Simulation summary

According to r2SCAN+rVV10, non-crystalline (Al2O3)0.37(CaO)0.63 (remark: a learned potential made the glass) has a mass density ρ_m of 2.964 g/cm³, a Young's modulus of 90.732 GPa, an average coordination number of the cations of 5.011, a bond length (mean) of 2.112 angstrom and an energy of formation from the elements of -3.262 eV atom⁻¹. According to r²SCAN, monoclinic Zr5TaC6 [C2/m, #12] has a mass per unit volume of 7.74 g/cm³, an energy relative to the most stable decomposition products of -6 meV/atom, an E_coh per atom of 7.82 eV atom⁻¹ and a DOS at E_F of 0.17 per eV per atom. At the r2SCAN+U+rVV10 level, Co(O2)F4 [P-1] shows a mass per unit volume of 3.22 g/cm³. At the r²SCAN level, Mn3Al2Ge [C2/m] shows a mass per unit volume of 5.82 g/cm³, an energy relative to the most stable decomposition products of 21 meV/atom, an E_coh per atom of 3.70 eV atom⁻¹ and a DOS at E_F of 0.41 per eV per atom. According to r2SCAN+rVV10, non-crystalline Sn11As14Te75 (remark: a learned potential made the glass) has a mass density ρ_m of 5.722 g/cm³, a Young's modulus of 20.380 GPa, an average CN of 2.637, a bond length (mean) of 2.838 angstrom and an energy of formation from the elements of 0.056 eV atom⁻¹. At the r²SCAN level, TiNbZn [C2/m] shows a mass per unit volume of 6.96 g/cm³. According to GGA-PBEsol, YHfCoGe2 [I-4m2] has a mass per unit volume of 8.648 g/cm³, a ⟨d_NN⟩ of 2.630 angstrom, a cell length a of 3.994 angstrom, a c of 11.35 angstrom and an avg. NN distance at the Hf site (4 neighbors) of 2.560 angstrom. According to r²SCAN, trigonal In2NP [P3m1, #156] has a mass per unit volume of 5.607 g/cm³, a ⟨d_NN⟩ of 2.287 angstrom, a cell length a of 3.848 angstrom, a c of 19.03 angstrom and an avg. NN distance at the P site (4 neighbors) of 2.486 angstrom.